First-principles data

compound, space group, functional, direct absorption at 589 nm [per μm], efficiency of an ideal solar cell 0.5 μm thick by direct absorption [%]
cubic Rb2NpNbO6, "Fm-3m, cubic", r2SCAN shifted to the HSE06 gap, 0.00, 4.5